LDA predicts that monoclinic Si₄CSnGe₂ (#8) has a cell volume (16 atoms) of 299.5 Å³ and a volume per atom of 18.72 Å³.
AM05 gives tetragonal Hf₂TaTiCr₈ (#115) a cell volume of 163.6 Å³ and a number of atoms in the cell of 12.
r²SCAN predicts that tetragonal Pd₃Cu₂ (#139) has a cell volume (Z = 2) of 136.0 Å³.
r²SCAN+rVV10 gives rhombohedral SnCu (#166) a cell volume (hexagonal axes, 6 atoms) of 110.3 Å³ and a volume per atom of 18.39 Å³.
r²SCAN predicts that monoclinic Ba₂NpVS₆ (#12) has a cell volume of 487.2 Å³, a number of atoms in the cell of 20 and a volume per atom of 24.36 Å³.
r²SCAN predicts that RbHf12B27 (P6/mmm) has a cell volume (Z = 2) of 848.0 Å³ and a volume per atom of 10.60 Å³.
r²SCAN0 gives hexagonal BaMnO₃ (#186) a cell volume of 134.8 Å³ and a number of atoms in the cell of 10.
r²SCAN+rVV10 predicts that rhombohedral ScIn₃Se₆ (#160) has a cell volume (hexagonal axes) of 806.7 Å³ and a number of formula units Z of 3.
r²SCAN gives GaIn4P4As (R3m) a cell volume (hexagonal axes) of 755.4 Å³ and a number of formula units Z of 3.
r²SCAN predicts that rhombohedral SrZrTiTaN₄ (#160) has a cell volume (hexagonal axes, 24 atoms) of 289.0 Å³.
PBEsol predicts that cubic CaGeF₆ (#225) has a cell volume (Z = 4) of 529.5 Å³.
r²SCAN predicts that tetragonal Mg₄GaSn₅ (#123) has a cell volume (10 atoms) of 233.6 Å³.
MACE-MPA-0 (machine-learned potential) predicts that nickeline (NiAs) (#194) has a cell volume (Z = 2) of 58.47 Å³.
r²SCAN predicts that LaCdSi (Cmcm) has a cell volume of 301.4 Å³ and a number of formula units Z of 4.
r²SCAN predicts that Sn3P2Se6 (P-3) has a cell volume (11 atoms) of 303.3 Å³ and a volume per atom of 27.57 Å³.
PBEsol gives hexagonal ordered Si₀.₅Ge₀.₅ (#194) a cell volume of 70.95 Å³ and a number of atoms in the cell of 4.
SevenNet-0 (machine-learned potential) predicts that monoclinic Ag₂MgGeSe₂Te₂ (#5) has a cell volume of 474.7 Å³ and a number of formula units Z of 2.
SevenNet-0+D3(BJ) (machine-learned potential) predicts that α-PbO2-type SiO₂ has a cell volume (12 atoms) of 93.10 Å³ and a volume per atom of 7.758 Å³.
r²SCAN predicts that Sr2CaAsPO8 (R3m) has a cell volume (hexagonal axes) of 509.0 Å³ and a number of formula units Z of 3.
optB86b-vdW gives Th7Rh3 (P63mc) a cell volume (20 atoms) of 537.4 Å³ and a volume per atom of 26.87 Å³.
rigid-ion Morse (force field) gives trigonal MgZnO₂ (#156) a cell volume of 142.1 Å³, a number of formula units Z of 3 and a volume per atom of 11.84 Å³.
r²SCAN gives tetragonal Mg₄In₃Ga (#123) a cell volume of 172.6 Å³, a number of formula units Z of 1 and a volume per atom of 21.58 Å³.
r²SCAN gives hexagonal Y₅Si₃H (#193) a cell volume of 389.3 Å³ and a number of atoms in the cell of 18.
HISS gives orthorhombic VPd (#51) a cell volume of 55.78 Å³, a number of atoms in the cell of 4 and a volume per atom of 13.94 Å³.
PBEsol predicts that RbNaZnSe2 (C2/c) has a cell volume (20 atoms) of 568.5 Å³.
HSE06 predicts that hexagonal LiLuAg (#189) has a cell volume of 194.7 Å³ and a number of formula units Z of 3.
PBEsol predicts that orthorhombic VS₂ (#58) has a cell volume of 93.08 Å³ and a number of atoms in the cell of 6.
vdW-DF-cx predicts that rhombohedral GeSb₂SeTe₃ (#160) has a cell volume (hexagonal axes) of 631.1 Å³ and a number of formula units Z of 3.
r²SCAN predicts that cubic Ba₂HfNbO₆ (#225) has a cell volume (Z = 4) of 563.8 Å³ and a volume per atom of 14.10 Å³.
r²SCAN+rVV10 predicts that LiZnTiWO6 (R3) has a cell volume (hexagonal axes) of 306.9 Å³ and a number of atoms in the cell of 30.
r²SCAN+rVV10 gives tetragonal Li₅NBr₂ (#123) a cell volume of 158.6 Å³ and a number of atoms in the cell of 8.
r²SCAN+rVV10 predicts that rhombohedral NiPSe₃ (#146) has a cell volume (hexagonal axes) of 642.6 Å³, a number of atoms in the cell of 30 and a volume per atom of 21.42 Å³.